Computed values

trigonal HfRe₄Yb (P3̄m1) was studied in r²SCAN, where its ΔEf equals -0.28 eV per atom.
Rb2Tl7Cl9 (Amm2) was studied in r2SCAN+rVV10, where its magnetic moment per atom equals 0.00 μB per atom.
Within r²SCAN, cubic LuTc₄Zr (F4̄3m) is found to have a ΔEf of -0.29 eV per atom.
Within PBE, orthorhombic MnNb₂Si₆ (C222) is found to have a mean atomic volume of 13.8 A^3/atom.
Within r²SCAN, orthorhombic InNaO (Cmcm) is found to have a D_calc of 4.97 g/cc, an E_hull (compound itself excluded from the hull) of 59 meV atom⁻¹, an atomisation energy per atom of 3.39 eV per atom and a N(EF) of 0.10 per eV per atom.
Within time-dependent LDA, ReTcB4 (P-6m2) is found to have a main EELS peak energy (TDDFT) of 27.4 eV.
KMgSb (P4/nmm) (-4.5% biaxial strain in the (110) plane, other dimensions held) was studied in LDA (remark: doubtful), where its total (electronic + ionic) dielectric constant equals 11.1.
orthorhombic lithium zinc vanadate (Cmcm) was studied in r²SCAN, where its magnetic moment per atom equals 0.00 μB per atom.
Within r2SCAN, from the optical spectrum, orthorhombic PdSn₄ (Ccce) is found to have a free-carrier plasma energy of 4.60 eV.
Within SevenNet-0+D3(BJ) (machine-learned potential), a sheet of H3OF (Pnma) (2 layers) is found to have a cleaving energy of 0.23 J m⁻².
Within r2SCAN+rVV10, monoclinic Ag₂Br₁₀Ca₃K₂ (C2/m) is found to have a D_calc of 4.00 g/cc, an E_hull (compound itself excluded from the hull) of 17 meV atom⁻¹ and an atomisation energy per atom of 3.53 eV per atom.
corundum-type indium oxide (ε_biax = -0.5% in the (101̄0) plane) was studied in PBE, where its electron band mass equals 0.14 m₀. In experiments on unstrained In2O3 (cubic, Ia-3), the electron mass is 0.3 m_e.